DFT results

Formula  Space group  Functional  Result
Be₂GaN₂Cl  P6̄m2, hexagonal  PET-OMAD-S+D3(BJ) (machine-learned potential)  volume of the conventional unit cell 57.82 Å³; number of formula units Z 1
Cu₄TeS₃  I4̄2m, tetragonal  r2SCAN+rVV10  unit cell volume (16 atoms) 298.2 Å³; volume per atom 18.64 Å³